* YPdCu in Cmcm, No. 63: DFT-r2SCAN Y 4d partial density of states at the Fermi level per eV per Y atom 0.81, Pd 4d partial density of states at the Fermi level per eV per Pd atom 0.14, Cu 3d partial density of states at the Fermi level per eV per Cu atom 0.14
* CaLaNi2Al4 in Amm2: DFT-r2SCAN Ca 3d partial density of states at the Fermi level per eV per Ca atom 0.41, La 5d partial density of states at the Fermi level per eV per La atom 1.17, La 4f partial density of states at the Fermi level per eV per La atom 0.073, Ni 3d partial density of states at the Fermi level per eV per Ni atom 0.35, Al 3p partial density of states at the Fermi level per eV per Al atom 0.45
* ytterbium(II) oxide (YbO) in Fm-3m, No. 225: DFT-r2SCAN Yb 5d partial density of states at the Fermi level per eV per Yb atom 0.020, Yb 4f partial density of states at the Fermi level per eV per Yb atom 0.96, O 2p partial density of states at the Fermi level per eV per O atom 0.034
* PdZn5 in Cmmm: DFT-r2SCAN Pd 4d partial density of states at the Fermi level per eV per Pd atom 0.12, Zn 3d partial density of states at the Fermi level per eV per Zn atom 0.005
* In2GaSn2 in C2/m: DFT-r2SCAN In 5s partial density of states at the Fermi level per eV per In atom 0.13, In 5p partial density of states at the Fermi level per eV per In atom 0.28, Ga 4s partial density of states at the Fermi level per eV per Ga atom 0.098, Ga 4p partial density of states at the Fermi level per eV per Ga atom 0.31, Sn 5s partial density of states at the Fermi level per eV per Sn atom 0.075, Sn 5p partial density of states at the Fermi level per eV per Sn atom 0.44
* LaIr2Al3 in P6/mmm: DFT-r2SCAN La 5d partial density of states at the Fermi level per eV per La atom 0.50, La 4f partial density of states at the Fermi level per eV per La atom 0.047, Ir 5d partial density of states at the Fermi level per eV per Ir atom 0.36, Al 3p partial density of states at the Fermi level per eV per Al atom 0.29
* Y2Rh5GeB2 in P4/mbm, No. 127: DFT-r2SCAN Y 4d partial density of states at the Fermi level per eV per Y atom 0.13, Rh 4d partial density of states at the Fermi level per eV per Rh atom 0.21, Ge 4s partial density of states at the Fermi level per eV per Ge atom 0.051, Ge 4p partial density of states at the Fermi level per eV per Ge atom 0.14, B 2p partial density of states at the Fermi level per eV per B atom 0.099
* Y5Co2In4 in Pbam, No. 55: DFT-r2SCAN Y 4d partial density of states at the Fermi level per eV per Y atom 0.58, Co 3d partial density of states at the Fermi level per eV per Co atom 0.48, In 5s partial density of states at the Fermi level per eV per In atom 0.023, In 5p partial density of states at the Fermi level per eV per In atom 0.32
* Ti4GeBi2 in I4/mcm, No. 140: DFT-r2SCAN Ti 3d partial density of states at the Fermi level per eV per Ti atom 1.35, Ge 4s partial density of states at the Fermi level per eV per Ge atom 0.007, Ge 4p partial density of states at the Fermi level per eV per Ge atom 0.054, Bi 6s partial density of states at the Fermi level per eV per Bi atom 0.008, Bi 6p partial density of states at the Fermi level per eV per Bi atom 0.19
* TaWFe4 in F-43m, No. 216: DFT-r2SCAN Ta 5d partial density of states at the Fermi level per eV per Ta atom 0.47, W 5d partial density of states at the Fermi level per eV per W atom 0.52, Fe 3d partial density of states at the Fermi level per eV per Fe atom 0.44
* Y3FeAl3Sn2 in P-62m: DFT-r2SCAN Y 4d partial density of states at the Fermi level per eV per Y atom 0.20, Fe 3d partial density of states at the Fermi level per eV per Fe atom 0.67, Al 3p partial density of states at the Fermi level per eV per Al atom 0.033, Sn 5s partial density of states at the Fermi level per eV per Sn atom 0.001, Sn 5p partial density of states at the Fermi level per eV per Sn atom 0.074
* Hf6Co2Pt in Immm, No. 71: DFT-r2SCAN Hf 5d partial density of states at the Fermi level per eV per Hf atom 0.67, Co 3d partial density of states at the Fermi level per eV per Co atom 0.32, Pt 5d partial density of states at the Fermi level per eV per Pt atom 0.18
* ZrTa2B4 in Immm, No. 71: DFT-r2SCAN Zr 4d partial density of states at the Fermi level per eV per Zr atom 0.14, Ta 5d partial density of states at the Fermi level per eV per Ta atom 0.30, B 2p partial density of states at the Fermi level per eV per B atom 0.048
* Sc2PdAl6 in P-3m1, No. 164: DFT-r2SCAN Sc 3d partial density of states at the Fermi level per eV per Sc atom 0.95, Pd 4d partial density of states at the Fermi level per eV per Pd atom 0.24, Al 3p partial density of states at the Fermi level per eV per Al atom 0.25
* LaNi2Pt in R-3m, No. 166: DFT-r2SCAN La 5d partial density of states at the Fermi level per eV per La atom 0.43, La 4f partial density of states at the Fermi level per eV per La atom 0.048, Ni 3d partial density of states at the Fermi level per eV per Ni atom 0.82, Pt 5d partial density of states at the Fermi level per eV per Pt atom 0.34
* Ti3NbZn2 in Cmmm, No. 65: DFT-r2SCAN Ti 3d partial density of states at the Fermi level per eV per Ti atom 1.25, Nb 4d partial density of states at the Fermi level per eV per Nb atom 0.86, Zn 3d partial density of states at the Fermi level per eV per Zn atom 0.023
* V5Cr4Ga in P4/mmm, No. 123: DFT-r2SCAN V 3d partial density of states at the Fermi level per eV per V atom 0.83, Cr 3d partial density of states at the Fermi level per eV per Cr atom 0.48, Ga 4s partial density of states at the Fermi level per eV per Ga atom 0.019, Ga 4p partial density of states at the Fermi level per eV per Ga atom 0.12